Simulation summary

[r2SCAN] ScIn [Cmcm]: mean Bader basin volume (Sc) = 14.4 Å³, mean Bader basin volume (In) = 31.9 Å³
[r2SCAN] (001)-oriented B4 Ba1 Bi2 O10 surface [No. 14], O termination above BO₃, BiO, BaBi, O, B, 2 B, O, O, 2 O, 2 O, O, O, 2 B, B, O and BaBi₂O, from the bulk band edges: surface electron affinity = 1.9 eV
[r2SCAN] Mg-In-Ga compound Mg₂In₆Ga [No. 12]: interband ε2 (3 eV) = 4.5, interband ε2 (5 eV) = 0.94
[HSE06] Ir1 O6 Te1 Zn1 [No. 163]: calculated least direct gap = 1.42 eV
[r²SCAN+rVV10 with HSE06 band edges] Fm-3m Au(111) on R-3m RbLaSe2(10-14), fit 2 (remark: this method failed a lab check: a barrier's change between two metals on one substrate): electron barrier = 1.37 eV, hole barrier = 1.50 eV
[r2SCAN] potassium sodium silver fluoride (K₂NaAgF₄) [No. 10]: electron mass (along b) = 0.58 m_e, electron mass (at 12° from c) = 0.63 m_e, electron mass (at 12° from the normal to the bc plane) = 0.64 m_e
[PBEsol] Sc-Pd-Ag compound ScPdAg [No. 194]: density of states within about 0.2 eV of the Fermi level = 0.656 states/eV per atom, Drude plasma energy (mean over directions) = 5.132 eV, Drude plasma energy (in the basal plane) = 5.262 eV, Drude plasma energy (along c) = 4.861 eV, resistivity times mean free path, ρλ (mean over directions) = 10.80 10⁻¹⁶ Ω m², resistivity times mean free path, ρλ (in the basal plane) = 9.762 10⁻¹⁶ Ω m²
[r2SCAN] Ni2GaO4 [Fd-3m], (111) surface, ending in half a plane of Ni over Ga: outer atoms move out from slab middle (Ni) = -0.04 Å
[r2SCAN] niobium copper phosphide (Nb₂CuP) [No. 11]: absorption of a small sphere in water (400 to 700 nm) = 12 μm²/μm³, absorption of a small sphere in water (700 to 1350 nm) = 4.5 μm²/μm³
[r2SCAN] Sc2PtCu [Fm-3m]: plasma frequency = 5.44 eV, rms Fermi velocity = 5.76 ×10⁵ m/s, resistivity times mean free path = 9.81 ×10⁻¹⁶ Ω m²
[LAK] scheelite HfGeO₄: energy of formation = -2.9 eV/atom
[GFN1-xTB (tight binding)] Al2 As3 Ga2 P1 [No. 42], +0.75% biaxial strain in the (001) plane: volume = 23 Å³/atom